First-principles data

compound; symmetry; theory; result
La2Rh3AgGe4; P-4m2; r²SCAN; "unscreened Drude plasma energy 3.98 eV; lowest bare plasma energy over all polarisations 2.63 eV; lowest-energy plasmon 14.96 eV; Q_LSP (−ε′/ε″) at 633 nm 0.33; αs (opaque sample) 40 %; visible light transmission (VLT) through a 10 nm film 40 %"
V2MoZn; P4/mmm; r²SCAN; "unscreened Drude plasma energy 2.91 eV; lowest bare plasma energy over all polarisations 2.60 eV; lowest-energy plasmon 14.13 eV; αs (opaque sample) 39 %; visible light transmission (VLT) through a 10 nm film 14 %; hyperbolic bandwidth 0.00 eV"